{"formula": "Ru7Co", "sg": "Fm-3m, cubic", "case": "+0.8% biaxial strain in the (001) plane", "xc": "PET-OMat-S (machine-learned potential)", "energy relative to the unstrained cell [meV/atom]": 2.189, "mean in-plane stress, positive in tension [GPa]": 3.236}
{"formula": "MgHg2Se3", "sg": "Imm2, orthorhombic", "case": "(010) slab, 12.9 Å film", "xc": "HSE", "theoretical smallest direct gap [eV]": 1.590}
{"formula": "Pt5In", "sg": "Cmmm", "xc": "r²SCAN", "interband ε2 (0.5 eV)": 98, "interband ε2 (0.75 eV)": 69, "interband ε2 (1 eV)": 50, "interband ε2 (1.25 eV)": 41, "interband ε2 (1.5 eV)": 40, "interband ε2 (2 eV)": 27}
{"formula": "MgWO4(110) (P2/c) with a RhF3(10-14) (R-3c) overlayer", "xc": "r²SCAN+rVV10", "work of separation [J/m²]": 2.35, "shortest distance across [Å]": 1.91, "interface dipole [eV]": 1.50}
{"formula": "TiTaNbRh", "sg": "P4mm", "xc": "r²SCAN", "states at the Fermi level per eV per atom of its element (Ti 3d)": 0.59, "states at the Fermi level per eV per atom of its element (Ta 5d)": 0.46, "states at the Fermi level per eV per atom of its element (Nb 4d)": 0.62, "states at the Fermi level per eV per atom of its element (Rh 4d)": 0.43}
{"formula": "Ni3Pd3S8", "sg": "R-3m, rhombohedral", "xc": "r²SCAN", "field gradient Vzz (Ni) [×10²¹ V/m²]": -1.37, "field gradient's asymmetry (Ni)": 0.76, "quadrupole coupling size (Ni) [MHz]": 5.38, "highest NQR line (Ni) [MHz]": 2.94}
{"formula": "amorphous InGaZnO4", "case": "Te on In's site, mean over sites", "xc": "HSE", "remark": "this method failed its lab check; a learned potential made the glass", "effective correlation energy U (charge +2) [eV]": -0.93, "effective correlation energy U (charge +1) [eV]": 2.56}
{"formula": "Mg2GeSiN4", "sg": "Pmn21, orthorhombic", "case": "germanium on the magnesium site, in the growth that favours it most", "xc": "r²SCAN with HSE06 band edges", "remark": "further charges may be stable", "formation energy with Fermi level at valence band top (charge +2) [eV]": -1.92, "formation energy with Fermi level at valence band top (charge +1) [eV]": 1.14, "formation energy with Fermi level at valence band top (charge 0) [eV]": 4.16}